Calculations on AlAsSeSi (P3m1, no. 156) with HSE06+D3 yield a cell volume V (4 atoms) of 97.17 Å³.
Calculations on Ba4Mg4Si3Ge (Pm) with r2SCAN yield a cell volume V (12 atoms) of 335.0 Å³.
Calculations on rock salt PbTe (Fm-3m, no. 225) with PBE yield a cell volume V (8 atoms) of 286.7 Å³ and a volume per atom of 35.84 Å³.
Calculations on AlCdPt6 (P4/mmm, no. 123) with r2SCAN yield a cell volume V (Z = 1) of 123.5 Å³.
With PBEsol, we obtain for hcp Au (P6_3/mmc, no. 194) (remark: doubtful) a cell volume V of 34.02 Å³ and a number of atoms in the cell of 2.
Calculations on MnTa3 (Cmmm, no. 65) with AM05 yield a cell volume V (Z = 2) of 126.8 Å³.
Calculations on Fe2MoO6 (Aea2, no. 41) with r²SCAN+U yield a cell volume V of 464.0 Å³ and a number of formula units Z of 4.
Calculations on ordered In0.25Al0.75N (Pm, no. 6) with PBE yield a cell volume V (8 atoms) of 94.98 Å³.